Simulation summary

Ba2Al2Se5 [P-3m1] was studied in SevenNet-l3i5+D3(BJ) (machine-learned potential), where its unit cell volume equals 268.9 Å³ and its number of atoms in the cell equals 9.
CsRbRu2O8 [C2/m] was studied in r²SCAN, where its cell volume (24 atoms) equals 467.8 Å³.